Simulation summary

## KSbO₂ (space group C2/c, #15)
r2SCAN results
clamped-ion dielectric permittivity ε(∞): 3.54
ionic part of the relative permittivity: 6.47
refractive index (RI): 1.88
birefringence δ: 0.256
optical reflectivity at photon energies below E_g: 0.094
electronic polarisability: 8.25 Å³ per formula unit